Calculations on GdLiS2 [R-3m] with PBEsol (remark: other calculations of this phase find no net moment) yield a net moment of 7.0 μB/formula unit.
Calculations on rhombohedral Cd$_5$Se$_4$S [#160] with r²SCAN+rVV10 yield a net magnetic moment of 0.00 μB per formula unit.
Calculations on Zr2Ti3MoCu2 [P4mm] with r²SCAN+rVV10 yield a net magnetic moment per formula unit of 0.00 μB.
With r2SCAN, we obtain for cubic NaLaCo$_6$O$_8$ [#200] a net moment of 0.02 μB/formula unit.